GdMoO4Cl (space group C2/m) (at 300 K) was studied in r²SCAN, where its third-order anharmonic force in classically sampled thermal configurations as a percent of the harmonic force equals 14, its % of heat-carrying phonon scattering from 4ph processes equals 23 and its coherence contribution to lattice thermal conductivity in percent equals 17.
Within r²SCAN, Li$_{2}$CeP$_{2}$ (space group P$\bar{3}$m1, No. 164) (temperature: 600 K) is found to have a third-order anharmonic force in classically sampled thermal configurations as a percent of the harmonic force of 26, a % of heat-carrying phonon scattering from 4ph processes of 9 and a coherence contribution to lattice thermal conductivity in percent of 3.
Nd2SnS5 (space group Pbam) (at 600 K) was studied in r²SCAN, where its third-order anharmonic force in classically sampled thermal configurations as a percent of the harmonic force equals 24, its % of heat-carrying phonon scattering from 4ph processes equals 11 and its coherence contribution to lattice thermal conductivity in percent equals 17.
MgZn2O3 (space group Cc) (at 600 K) was studied in r²SCAN, where its third-order anharmonic force in classically sampled thermal configurations as a percent of the harmonic force equals 29 and its % of heat-carrying phonon scattering from 4ph processes equals 14.